glassy W₆₄Ta₂₄Cu₁₂ by r²SCAN (remark: a learned potential made the glass; this method failed its lab check) → thermal conductivity (electron + phonon) at 100 K 2.14 W/m·K, thermal conductivity (electron + phonon) at 150 K 3.03 W/m·K, thermal conductivity (electron + phonon) at 200 K 3.89 W/m·K, thermal conductivity (electron + phonon) at 250 K 4.73 W/m·K, thermal conductivity (electron + phonon) at 400 K 7.26 W/m·K, thermal conductivity (electron + phonon) at 500 K 8.97 W/m·K
glassy Cu₆₄La₂₃Mg₁₃ by r²SCAN (remark: a learned potential made the glass; this method failed its lab check) → thermal conductivity (electron + phonon) at 600 K 11.6 W/m·K